DFT results

Calculations on RbInO2 (rubidium indium oxide) (space group #166) with PBEsol yield a lowest optical phonon at the zone centre (negative if imaginary) of 79.19 cm⁻¹, a mean electronic relative permittivity of 4.123, a long-wavelength refractive index (mean over directions) of 2.030 and a birefringence (extraordinary less ordinary index) of -0.137.

With r²SCAN+U, we obtain for FeNa4O6Sb (space group #5) an electron density of states mass of 4.6 m_e, an effective density of conduction states at 300 K of 2.5e+20 per cm³, a distance to the next conduction band of its spin of 0.12 eV, a hole mass of 14 m_e, a hole density of states mass of 13 m_e and an effective density of valence states at 300 K of 1.2e+21 per cm³.